{"formula": "C₁₈H₂₆K₂N₂O₄S₄", "sg": "P-1, triclinic", "xc": "r²SCAN+rVV10", "11 component of the elastic stiffness tensor in Voigt notation [GPa]": 25.3, "12 component of the elastic stiffness tensor in Voigt notation [GPa]": 12.7, "13 component of the elastic stiffness tensor in Voigt notation [GPa]": 6.9, "22 component of the elastic stiffness tensor in Voigt notation [GPa]": 30.1, "23 component of the elastic stiffness tensor in Voigt notation [GPa]": 11.8, "33 component of the elastic stiffness tensor in Voigt notation [GPa]": 40.5}
{"formula": "Fe3Ni3Ga2", "sg": "Pmmm", "xc": "r2SCAN", "11 component of the elastic stiffness tensor in Voigt notation [GPa]": 235, "12 component of the elastic stiffness tensor in Voigt notation [GPa]": 135, "13 component of the elastic stiffness tensor in Voigt notation [GPa]": 171, "22 component of the elastic stiffness tensor in Voigt notation [GPa]": 246, "23 component of the elastic stiffness tensor in Voigt notation [GPa]": 144, "33 component of the elastic stiffness tensor in Voigt notation [GPa]": 226}
{"formula": "K3SrCe2S6", "sg": "C2/m", "xc": "r²SCAN+rVV10", "11 component of the elastic stiffness tensor in Voigt notation [GPa]": 84.3, "12 component of the elastic stiffness tensor in Voigt notation [GPa]": 25.7, "13 component of the elastic stiffness tensor in Voigt notation [GPa]": 24.5, "22 component of the elastic stiffness tensor in Voigt notation [GPa]": 84.3, "23 component of the elastic stiffness tensor in Voigt notation [GPa]": 24.6, "33 component of the elastic stiffness tensor in Voigt notation [GPa]": 61.2}
{"formula": "Mg4Pd3Au2", "sg": "C2/m", "xc": "r2SCAN", "46 component of the elastic stiffness tensor in Voigt notation [GPa]": -7.8}